Ba2PbMoO6 (space group No. 12) by SevenNet-0 (machine-learned potential) -> cell volume 332.9 Å³, number of formula units Z 2, volume per atom 16.64 Å³